DFT results

NiFe5Cr2 in I4/mmm was studied in r2SCAN+rVV10 (remark: doubtful), where its cell volume V equals 186.2 Å³, its number of formula units Z equals 2 and its volume per atom equals 11.64 Å³. Within HISS, Au3Hf in I4/mmm is found to have a cell volume of 143.9 Å³, a number of atoms in the cell of 8 and a volume per atom of 17.99 Å³. Within GGA-PBEsol, KCs5As2 in P-6m2 is found to have a unit cell volume of 355.8 Å³, a number of formula units Z of 1 and a volume per atom of 44.47 Å³. Zr2ZnN in Cmcm was studied in GGA-PBEsol, where its cell volume equals 243.4 Å³ and its number of formula units Z equals 4.